First-principles data

Formula, Space group, Functional, Result
tantalum(V) oxide, C2/m, DFT (r2SCAN), unit cell volume (14 atoms) 193.3 Å³
BaNiAs2, Cmcm, DFT (r2SCAN), unit cell volume (Z = 4) 346.2 Å³
WGa, C2/m, DFT (r2SCAN), volume of the unit cell (160 atoms) 2902 Å³; volume per atom 18.14 Å³
Pt5AsSe3, Pc, DFT (r2SCAN), unit cell volume (Z = 2) 335.9 Å³
Cu2InGaO4, P-6m2, BLYP+D3(BJ), conventional cell volume 205.6 Å³; number of atoms in the cell 16
nickel(II) selenide, P21/c, DFT (r2SCAN), volume of the conventional unit cell 269.4 Å³; number of atoms in the cell 16
KAcRh4As4, P4/mmm, r²SCAN+rVV10, volume of the unit cell (Z = 1) 204.7 Å³; volume per atom 20.47 Å³
La4RuIn2, P21/m, DFT (r2SCAN), cell volume 432.0 Å³; number of atoms in the cell 14
LaCuMgSe3, Cmcm, r²SCAN+rVV10, unit cell volume 519.6 Å³; number of atoms in the cell 24; volume per atom 21.65 Å³
In2Ga2SeS3, Pm, DFT (PBEsol), unit cell volume 221.2 Å³; number of atoms in the cell 8
V3Ag4, P6/mmm, DFT (LDA), conventional cell volume 102.8 Å³; number of formula units Z 1; volume per atom 14.68 Å³
NiAs-type platinum monobismuthide, -, HISS+SOC, unit-cell volume 89.72 Å³; number of atoms in the cell 4; volume per atom 22.43 Å³
Cd4Sb2S, I4/mmm, WC, unit cell volume 375.9 Å³; number of formula units Z 2
LaPtIn, P-62m, DFT (PBEsol), cell volume (9 atoms) 208.4 Å³
WMoO6, Pm, rev-vdW-DF2, conventional cell volume (8 atoms) 101.8 Å³
Cs3MgBr4Cl, I4/mcm, DFT (r2SCAN), conventional cell volume 1416 Å³; number of atoms in the cell 36